Calculated properties

According to r2SCAN shifted to the HSE06 gap, Sr2CuF6 (Cmce, no. 64) has an index of refraction along a at a wavelength of 589 nm of 1.46, a real part of the refractive index for E ∥ b at 589 nm of 1.45 and an index of refraction for c-polarized light (589 nm) of 1.45.
At the r2SCAN shifted to the HSE06 gap level, Zn3Ga2Cr12Se24 (I-4m2, no. 119) shows a real part of the refractive index at 589 nm with the electric field perpendicular to c of 3.67 and an index of refraction for c-polarized light (589 nm) of 3.70.
According to r2SCAN+rVV10 shifted to the HSE06 gap, C8H5Cl2NO2S4 (P-1, no. 2) has a principal refractive index at 589 nm (36° from b) of 1.86, a real part of the refractive index at 589 nm with the electric field 43° off the a axis of 1.90 and a principal index of refraction at λ = 589 nm with vibration direction 12° from c of 2.43.
According to r2SCAN+U shifted to the HSE06 gap, BaCdNiF6 (P-31c) has a real part of the refractive index at 589 nm with the electric field perpendicular to c of 1.51 and an index of refraction for c-polarized light (589 nm) of 1.50.
According to r2SCAN shifted to the HSE06 gap, Cs3CaHg2F9 (P-3m1) has a real part of the refractive index at 589 nm with the electric field perpendicular to c of 1.63 and an index of refraction for c-polarized light (589 nm) of 1.62.
At the r2SCAN+U shifted to the HSE06 gap level, Sr4Fe3WO12 (P4/mmm, no. 123) shows a real part of the refractive index at 589 nm with the electric field perpendicular to c of 1.81 and an index of refraction for c-polarized light (589 nm) of 2.48.
According to r2SCAN shifted to the HSE06 gap, Li6OsN4 (P42/nmc) has a real part of the refractive index at 589 nm with the electric field perpendicular to c of 1.75 and an index of refraction for c-polarized light (589 nm) of 1.74.
At the r2SCAN shifted to the HSE06 gap level, Ca5(PO4)3Cl (P63/m, no. 176) shows a real part of the refractive index at 589 nm with the electric field perpendicular to c of 1.70 and an index of refraction for c-polarized light (589 nm) of 1.71. Measurements on it find a refractive index of 1.667 (chlorapatite, hexagonal, at 589 nm, in the basal plane) and a refractive index of 1.6675 (chlorapatite, hexagonal, at 589 nm, along c, synthetic).
At the r2SCAN+rVV10 shifted to the HSE06 gap level, C8H8Br2F2 (P21/c) shows a refractive index n for 589 nm light polarised normal to (001) of 1.65, an index of refraction along a at a wavelength of 589 nm of 1.71 and a real part of the refractive index for E ∥ b at 589 nm of 1.72.
At the r2SCAN+U shifted to the HSE06 gap level, RaMn2O(PO4)2 (C2) shows a real part of the refractive index for E ∥ b at 589 nm of 1.79, a principal index of refraction at λ = 589 nm with vibration direction 40° from c of 1.85 and a real part of the refractive index at 589 nm with the electric field 47° off the a axis of 1.89.
According to r2SCAN+rVV10 shifted to the HSE06 gap, Rb3K3Te2S4 (P-62m, no. 189) has a real part of the refractive index at 589 nm with the electric field perpendicular to c of 1.83 and an index of refraction for c-polarized light (589 nm) of 2.63.
At the r2SCAN shifted to the HSE06 gap level, Li4TiSnO6 (C2, no. 5) shows a refractive index n for 589 nm light polarised normal to (001) of 1.92, a real part of the refractive index for E ∥ b at 589 nm of 2.00 and an index of refraction along a at a wavelength of 589 nm of 2.01.
According to r2SCAN+rVV10 shifted to the HSE06 gap, C7NClF4 (Pca21, no. 29) has an index of refraction along a at a wavelength of 589 nm of 1.86, a real part of the refractive index for E ∥ b at 589 nm of 1.87 and an index of refraction for c-polarized light (589 nm) of 1.72.
At the r2SCAN+rVV10 shifted to the HSE06 gap level, Sr3TeS2 (Immm, no. 71) shows an index of refraction along a at a wavelength of 589 nm of 2.30, a real part of the refractive index for E ∥ b at 589 nm of 2.29 and an index of refraction for c-polarized light (589 nm) of 2.30.
At the r2SCAN+rVV10 shifted to the HSE06 gap level, C8H8O2 (P-1, no. 2) shows a real part of the refractive index at 589 nm with the electric field 38° off the a axis of 1.51, a principal refractive index at 589 nm (47° from b) of 1.88 and a principal refractive index at 589 nm (45° from b) of 2.05.
According to r2SCAN shifted to the HSE06 gap, Li6NIBr2 (C2/m, no. 12) has a principal index of refraction at λ = 589 nm with vibration direction 19° from c of 1.87, a real part of the refractive index for E ∥ b at 589 nm of 1.91 and a real part of the refractive index at 589 nm with the electric field 15° off the a axis of 1.92.
At the r2SCAN+U shifted to the HSE06 gap level, Ti4O7 (P1, no. 1) shows a principal refractive index at 589 nm (53° from b) of 1.61, a principal index of refraction at λ = 589 nm with vibration direction 36° from c of 1.98 and a real part of the refractive index at 589 nm with the electric field 37° off the a axis of 2.16.
At the r2SCAN+rVV10 shifted to the HSE06 gap level, KSbBr4 (C2/c) shows a real part of the refractive index at 589 nm with the electric field 5° off the a axis of 2.14, a real part of the refractive index for E ∥ b at 589 nm of 2.16 and a refractive index approximately perpendicular to (001) at a wavelength of 589 nm of 2.19.
According to r2SCAN+rVV10 shifted to the HSE06 gap, TlInAl2Br8 (R-3, no. 148) has a real part of the refractive index at 589 nm with the electric field perpendicular to c of 1.97 and an index of refraction for c-polarized light (589 nm) of 1.98.
According to DFT-PBEsol, SnSe2 (Pbcn) (remark: doubtful) has a n at 589 nm of 3.559 and an extinction coefficient at 589 nm of 2.127. Experimentally, SnSe2 (P-3m1) has a refractive index of 2.88 (at 589 nm, least principal value).
According to r2SCAN shifted to the HSE06 gap, Ac2SeSF2 (P-3m1, no. 164) has a real part of the refractive index at 589 nm with the electric field perpendicular to c of 2.26 and an index of refraction for c-polarized light (589 nm) of 2.31.
At the r2SCAN+rVV10 shifted to the HSE06 gap level, HfGeSe6 (C2/m) shows a refractive index along a* (λ = 589 nm) of 3.16, a real part of the refractive index for E ∥ b at 589 nm of 4.18 and an index of refraction for c-polarized light (589 nm) of 4.40.
At the r2SCAN+rVV10 shifted to the HSE06 gap level, CdGa2I2Br2 (C2/m, no. 12) shows a principal index of refraction at λ = 589 nm with vibration direction 55° from c of 2.51, a real part of the refractive index at 589 nm with the electric field 25° off the a axis of 2.59 and a real part of the refractive index for E ∥ b at 589 nm of 2.61.
According to r2SCAN shifted to the HSE06 gap, BaC4O4 (I4/mcm, no. 140) has a real part of the refractive index at 589 nm with the electric field perpendicular to c of 1.81 and an index of refraction for c-polarized light (589 nm) of 2.05.
According to r2SCAN shifted to the HSE06 gap, Sn2(PO4)Cl (Ama2, no. 40) has an index of refraction along a at a wavelength of 589 nm of 2.04, a real part of the refractive index for E ∥ b at 589 nm of 2.17 and an index of refraction for c-polarized light (589 nm) of 2.07.
At the r2SCAN+rVV10 shifted to the HSE06 gap level, Cs3RbCu2As2 (Pm, no. 6) shows a real part of the refractive index at 589 nm with the electric field 27° off the a axis of 2.61, a principal index of refraction at λ = 589 nm with vibration direction 48° from c of 3.07 and a real part of the refractive index for E ∥ b at 589 nm of 3.41.
According to r2SCAN shifted to the HSE06 gap, Cu3(PO4)2 (P21/c, no. 14) has a principal index of refraction at λ = 589 nm with vibration direction 28° from c of 1.89, a real part of the refractive index for E ∥ b at 589 nm of 1.92 and a real part of the refractive index at 589 nm with the electric field 49° off the a axis of 1.95.
According to r2SCAN+U shifted to the HSE06 gap, CoTa2O6 (P321, no. 150) has a real part of the refractive index at 589 nm with the electric field perpendicular to c of 2.29 and an index of refraction for c-polarized light (589 nm) of 2.38.
At the r2SCAN shifted to the HSE06 gap level, Ho3NbO7 (P-1, no. 2) shows a principal index of refraction at λ = 589 nm with vibration direction 27° from c of 2.07, a real part of the refractive index at 589 nm with the electric field 39° off the a axis of 2.08 and a principal refractive index at 589 nm (26° from b) of 2.14.
At the r2SCAN+rVV10 shifted to the HSE06 gap level, Hg3TeS2F6 (P-3m1) shows a real part of the refractive index at 589 nm with the electric field perpendicular to c of 2.42 and an index of refraction for c-polarized light (589 nm) of 1.94.
According to r2SCAN shifted to the HSE06 gap, Li2Ba2TeO6 (R-3m) has a real part of the refractive index at 589 nm with the electric field perpendicular to c of 1.85 and an index of refraction for c-polarized light (589 nm) of 1.90.
According to r2SCAN shifted to the HSE06 gap + spin-orbit coupling, Na2UTiO6 (R3, no. 146) has a real part of the refractive index at 589 nm with the electric field perpendicular to c of 2.12 and an index of refraction for c-polarized light (589 nm) of 1.89.